DFT results

Crystal	Space group	Method	HSE06-calculated refractive-index anisotropy Δn	Index of refraction calculated with HSE06
SrZn(CN2)2	Pnma	HSE06, on the structure from r2SCAN+rVV10, of the electrons alone, at long wavelengths	0.440	1.801